Computed values

Calculations on a (10-10)-oriented surface of Mn6YGe6 (P6/mmm, No. 191) (outermost layer 2 Ge, subsurface 4 Mn) with r²SCAN yield a work function of 4.6 eV.

Calculations on a (101)-oriented surface of Co2SrSb2 (I4/mmm, No. 139) (8.0 Å slab) with HSE06 (remark: doubtful) yield a work function of 4.9 eV.